Simulation summary

| Crystal | Symmetry | Method | Remark | Net magnetic moment [μB per formula unit] |
|---|---|---|---|---|
| MnS | Fm-3m | DFT-PBE | not the ground state | 4.23 |
| Pt₅Ag₂In | P4/mmm | DFT-r2SCAN | - | 0.00 |